According to DFT-r2SCAN, Sc4Ir2Pd in R-3m has a real part of the dielectric function at 633 nm of 0.57 and an imaginary part of the dielectric constant at a wavelength of 633 nm of 20.

At the r²SCAN+U level, Ni$_{4}$Cu$_{3}$LaO$_{12}$ in Im$\bar{3}$ shows a real part of the dielectric function at 633 nm of 1.7 and an imaginary part of the dielectric constant at a wavelength of 633 nm of 7.9.

According to r²SCAN+U, Ti$_{2}$CeSrO$_{6}$ in I$\bar{4}$2m has a real part of the dielectric function at 633 nm of 3.3 and an imaginary part of the dielectric constant at a wavelength of 633 nm of 0.40.

According to DFT-r2SCAN, Al$_{4}$Co$_{2}$HfSc in Amm2 has a real part of the dielectric function at 633 nm of 1.8 and an imaginary part of the dielectric constant at a wavelength of 633 nm of 20.

At the DFT-r2SCAN level, Ca2Pd3PtSn4 in P-4m2 shows a real part of the dielectric function at 633 nm of -11 and an imaginary part of the dielectric constant at a wavelength of 633 nm of 9.7.

At the r²SCAN+rVV10 level, NaSbPo$_{2}$ in C2/c shows a real part of the dielectric function at 633 nm of 9.8 and an imaginary part of the dielectric constant at a wavelength of 633 nm of 31.

At the DFT-r2SCAN level, Sn$_{3}$InCa$_{4}$ in Pmm2 shows a real part of the dielectric function at 633 nm of 9.5 and an imaginary part of the dielectric constant at a wavelength of 633 nm of 14.

According to DFT-r2SCAN, Ni$_{2}$Mg$_{2}$La in C2/m has a real part of the dielectric function at 633 nm of -5.6 and an imaginary part of the dielectric constant at a wavelength of 633 nm of 17.

According to DFT-r2SCAN, Ni$_{2}$ZrSi$_{2}$ in I4/mmm has a real part of the dielectric function at 633 nm of 4.3 and an imaginary part of the dielectric constant at a wavelength of 633 nm of 15.

At the DFT-r2SCAN level, Ru$_{3}$MoV$_{2}$ in P4/mmm shows a real part of the dielectric function at 633 nm of 4.3 and an imaginary part of the dielectric constant at a wavelength of 633 nm of 42.

At the DFT-r2SCAN level, GaCo$_{4}$Mn$_{2}$Si in R$\bar{3}$m shows a real part of the dielectric function at 633 nm of 11 and an imaginary part of the dielectric constant at a wavelength of 633 nm of 14.

According to r²SCAN+rVV10, LaSrTe$_{2}$ in R$\bar{3}$m has a real part of the dielectric function at 633 nm of 3.0 and an imaginary part of the dielectric constant at a wavelength of 633 nm of 2.2.

At the DFT-r2SCAN level, InFe$_{2}$Hf$_{3}$ in P4/mmm shows a real part of the dielectric function at 633 nm of 10 and an imaginary part of the dielectric constant at a wavelength of 633 nm of 22.

According to DFT-r2SCAN, In$_{5}$Mg$_{2}$ in P4/mbm has a real part of the dielectric function at 633 nm of -32 and an imaginary part of the dielectric constant at a wavelength of 633 nm of 16.

According to DFT-r2SCAN, AlPtMgLa in Amm2 has a real part of the dielectric function at 633 nm of -0.94 and an imaginary part of the dielectric constant at a wavelength of 633 nm of 22.

At the r²SCAN+rVV10 level, TiAgTe$_{3}$ in P2$_{1}$/m shows a real part of the dielectric function at 633 nm of -1.9 and an imaginary part of the dielectric constant at a wavelength of 633 nm of 10.